First-principles data

[r2SCAN] A15 Mo3Al, (100) slab, outermost layer a half layer of Mo, subsurface Mo2Al: surface formation energy = 2.96 J/m²